Calculated properties

With DFT-r2SCAN, we obtain for Mg5Si (P21/m) a ΔH_f of -0.03 eV per atom. Calculations on cubic RuCuZnGa (F-43m) with DFT-r2SCAN yield a ΔH_f of -0.15 eV per atom. Calculations on Ca2Al3Sn (R-3m) with DFT-r2SCAN yield a ΔH_f of -0.40 eV per atom. With DFT-r2SCAN, we obtain for tetragonal Sr2RuRhSi2 (P-4m2) a ΔH_f of -0.76 eV per atom. With DFT-r2SCAN, we obtain for monoclinic RaYbAgS3 (C2/m) a ΔH_f of -1.68 eV per atom. With rMS-RPBEl, we obtain for trigonal Cd2Hg2STe3 (P3m1) a ΔH_f of -0.28 eV per atom. Calculations on monoclinic V5S8 (C2/m) with PET-OMat-S (machine-learned potential) yield a ΔH_f of -0.95 eV per atom. Calculations on monoclinic Pb2Au4O8(O2) (C2/m) with r²SCAN+rVV10 yield a ΔH_f of -0.42 eV per atom.